PBEsol gives Mn3Pt (P-4m2) a current-weighted electron mean free path at 300 K of 1.8 nm and a magnitude of the current spin polarization of 0.0 %.
PBEsol gives L12 Fe3Ga (Pm-3m) a current-weighted electron mean free path at 300 K of 11 nm and a current polarization (j_maj − j_min)/(j_maj + j_min) of 40 %.
PBEsol predicts that Fe3Co4Ge2 (P-3m1) has a current-weighted electron mean free path at 300 K of 15 nm and a current polarization (j_maj − j_min)/(j_maj + j_min) of 85 %.